DFT results

compound; symmetry; case; functional; remark; result; measured
TaS2; P63/mmc; -; r2SCAN; -; "density 6.61 g/cm³; energy above competing phases -20 meV/atom; cohesive energy 5.82 eV/atom; states at Fermi level 0.55 per eV per atom"; "density 6.86 g/cm³ (hexagonal); TaS2 (phase not stated): cohesive energy 5.87 eV per atom"
BaZnMnTe3; Cmcm; -; r2SCAN+rVV10; -; isochoric specific heat at 298 K 0.228 J/(g K); -
cubic UNi₄In; F4̄3m, no. 216; -; r2SCAN; -; "plasma frequency 2.05 eV; rms Fermi velocity 1.56 ×10⁵ m/s; resistivity times mean free path 20.6 ×10⁻¹⁶ Ω m²"; -
orthorhombic Y₂BiRuO₈; Cmmm, no. 65; -; r2SCAN; -; mean electron effective mass 6.60 electron masses; -
trigonal praseodymium oxyselenide; P3̄m1, no. 164; -; r2SCAN; -; bulk modulus 105 GPa; -
perovskite thulium orthochromite; -; -; r2SCAN+U; -; "bulk over shear modulus 1.96; longitudinal sound speed 6.56 km/s; transverse sound speed 3.62 km/s; mean sound speed 4.03 km/s; Debye temperature 546 K; minimum lattice thermal conductivity 1.6 W/(m K)"; -
tetragonal YAgOTe; P4/nmm, no. 129; valence-band holes; HSE06 + SOC; -; "Seebeck coefficient at 300 K (doping 1e+18 per cm³) 426 μV/K; Seebeck coefficient at 300 K (doping 1e+19 per cm³) 242 μV/K; Seebeck coefficient at 300 K (doping 1e+20 per cm³) 146 μV/K; Seebeck coefficient at 300 K (doping 1e+21 per cm³) 73 μV/K"; -
rhombohedral B₁₃C₂; -; -; r2SCAN; -; "percent change of axes for 1 percent of volume (a) 0.31; percent change of axes for 1 percent of volume (c) 0.39"; -
tetragonal CeGd₄N₅; I4/m, no. 87; -; r2SCAN; -; net magnetic moment 2.86 μB per atom; -
Ag4RhF7; C2/m; -; r2SCAN; -; "field gradient Vzz (Rh) 12.2 ×10²¹ V/m²; field gradient's asymmetry (Rh) 0.11"; -
tetragonal Ta₄Nb₅; I4/mmm, no. 139; -; r2SCAN; -; bulk modulus 188 GPa; -
monoclinic FeSbSe; P2₁/c, no. 14; -; r2SCAN + SOC; The undoped crystal's own electrons and holes change the coefficient by 10 μV/K or more up to 10¹⁹ per cm³ at 600 K and up to 10²⁰ at 900 K, and the second set's often at heavier doping and lower temperature too. Those values, of which some even have their sign reversed, hang on the gap, and on giving electrons and holes the same relaxation time. r2SCAN usually makes a gap too narrow; "undoped Seebeck coefficient with scattering by density of states (600 K) 131 μV/K; undoped Seebeck coefficient with scattering by density of states (900 K) -109 μV/K"; -
rhombohedral ZnAlAsS; R3m, no. 160; keeping the ZnAlPS lattice; CAM-B3LYP; -; calculated band gap 5.19 eV; -
tetragonal MgCd₃Te₄; I4̄2m, no. 121; tellurium-site vacancy (VTe), in the growth regime where the defect forms most readily; r2SCAN+rVV10 with HSE06 band edges; -; "formation energy with Fermi level at valence band top (charge +2) 0.09 eV; formation energy with Fermi level at valence band top (charge 0) 1.91 eV"; -
tetragonal ZrTiSn; P4/nmm, no. 129; -; r2SCAN; -; mean interband ε2 from 800 to 2500 nm 27; -
orthorhombic BaNiZn₃; Cmcm, no. 63; -; r2SCAN; -; "colour CIELAB (L*) 80; colour CIELAB (a*) 2; colour CIELAB (b*) 0.00; colour CIELAB (C*) 2"; -
monoclinic YSAt; P2₁/m, no. 11; keeping the BiSAt lattice; PBEsol; -; static dielectric constant 8.8; -
KCuTeBr6; C2; -; r2SCAN+rVV10; -; "hole mass (at 2° from a) 3.7 m_e; hole mass (along b) 10 m_e; hole mass (at 2° from the normal to the ab plane) 40 m_e"; -
Zr2Ta3W; R-3m; -; r2SCAN; -; "elastic constant (C11) 221 GPa; elastic constant (C12) 127 GPa; elastic constant (C13) 146 GPa; elastic constant (C33) 265 GPa; elastic constant (C44) 43.6 GPa; elastic constant (C14) 10.4 GPa"; -
Ba5Sb4; Cmce; -; r2SCAN+rVV10 and r2SCAN; -; "hole Frohlich coupling 1.21; hole polaron binding 18 meV; hole polaron mass 0.72 m_e; mean longitudinal polar phonon 14 meV"; -
monoclinic Zr₈O₃N₂; C2/m, no. 12; -; isotropic Eliashberg theory in r2SCAN; -; superconducting temperature by isotropic Eliashberg theory 0.0 K; -
InAs(100) [F4̄3m]/PbTiO₃(100) [Pm3̄m] junction; -; -; r2SCAN+rVV10; -; "work of separation 0.69 J/m²; shortest distance across 2.27 Å; interface dipole 0.72 eV"; -
amorphous IZO (Zn:In = 66:34); -; -; r2SCAN+rVV10; a learned potential made the glass; density 6.09 g/cm³; -
AgBF4; Cmcm; -; PBEsol; -; formation energy -2.27 eV per atom; -